DFT results

Q: What does r²SCAN+rVV10 give for recoil-free γ-ray resonance absorption by antimony-121 in AlBa₃Sb₃ [Cmce, #64]?
A: The average isomer shift relative to InSb is 1.04 mm/s.

Q: What does r²SCAN+rVV10 give for recoil-free γ-ray resonance absorption by antimony-121 in CuPdBa₂Sb₂ [P6̄m2, #187]?
A: The average isomer shift relative to InSb is 1.48 mm/s.